DFT results

DFT (r2SCAN) run on ZrAu2 [P6/mmm] finished: states at the Fermi level = 0.55 per eV per atom
DFT (r2SCAN) run on CoRhPt2 [P4mm] finished: states at the Fermi level = 0.84 per eV per atom
DFT (r2SCAN) run on NbZnGa2 [P4/mmm] finished: states at the Fermi level = 0.41 per eV per atom
DFT (r2SCAN) run on CaPdAl9 [P63/mmc] finished: states at the Fermi level = 0.31 per eV per atom